Within r²SCAN, Mg2Cu2Al3 (C2/m) is found to have a unit cell volume (14 atoms) of 227.2 Å³.

Pb3SnSe2Te2 (Pmmm) was studied in PET-MAD-S 1.6 (machine-learned potential), where its unit cell volume equals 255.9 Å³, its number of atoms in the cell equals 8 and its volume per atom equals 31.99 Å³.

BaAgSF (P4/nmm) was studied in GGA-PBEsol, where its unit cell volume equals 161.4 Å³, its number of atoms in the cell equals 8 and its volume per atom equals 20.17 Å³.

Sr3YCu8O16 (P-4) was studied in r²SCAN, where its unit cell volume equals 325.9 Å³ and its number of formula units Z equals 1.